Computed values

[HSE06+BSE] C₁₀H₁₆O₅ (P1), 1 GPa: binding energy of the first direct exciton = 1.694 eV, energy of the first bright exciton = 6.118 eV, BSE refractive index at 589 nm = 1.697
[HSE06+BSE] strontium zinc fluoride (SrZn₂F₆) (C2/m): binding energy of the first direct exciton = 1.865 eV, energy of the first bright exciton = 5.664 eV, BSE refractive index at 589 nm = 1.525
[HSE06+BSE] molybdenum(VI) oxide-II (P2₁/m), ε = +3% along [100], all other strain components zero: binding energy of the first direct exciton = 1.548 eV, energy of the first bright exciton = 3.849 eV, BSE refractive index at 589 nm = 2.391 [experiment: unstrained MoO3 (Pnma): refractive index = 2.3]
[HSE06+BSE] Na₂GeMoN₄ (I4̄), +1.6% uniaxial deformation along [001]: binding energy of the first direct exciton = 0.512 eV, energy of the first bright exciton = 2.537 eV
[HSE06+BSE] RbAu₂PS₄ (I222): binding energy of the first direct exciton = 0.447 eV
[HSE06+BSE] gadolinium vanadate (I4₁/amd), +1.5% uniaxial deformation along [110] (remark: doubtful): binding energy of the first direct exciton = 1.355 eV, BSE refractive index at 589 nm = 2.148
[HSE06+BSE] strontium magnesium oxide (SrMgO₄) (C2): binding energy of the first direct exciton = 2.303 eV, energy of the first bright exciton = 4.736 eV, absorption edge at α = 10 μm⁻¹ = 4.624 eV, reflectance (589 nm) = 9.057 %, refractive index at a wavelength of 589 nm = 1.861
[HSE06+BSE] potassium dichloroargentate (R3̄m): binding energy of the first direct exciton = 2.332 eV, energy of the first bright exciton = 4.132 eV, BSE refractive index at 589 nm = 1.718
[HSE06+BSE] mazorite (Ba₃P₂O₈): binding energy of the first direct exciton = 0.826 eV, BSE refractive index at 589 nm = 1.855 [experiment: refractive index = 1.645 (at 589 nm, greatest principal value)]
[HSE06+BSE] GeIBr₂ (C2/m): binding energy of the first direct exciton = 1.372 eV, energy of the first bright exciton = 2.524 eV
[HSE06+BSE] ZnCd₂C₃N₆ (C2/m), (010) biaxial strain, ε = +2%: binding energy of the first direct exciton = 0.569 eV, BSE refractive index at 589 nm = 2.186